{"compound": "Ag3Pd3Te8", "space_group": "R-3m", "method": "r2SCAN+rVV10", "real permittivity ε′ at 633 nm": -2.7, "imaginary dielectric function ε2(633 nm)": 13}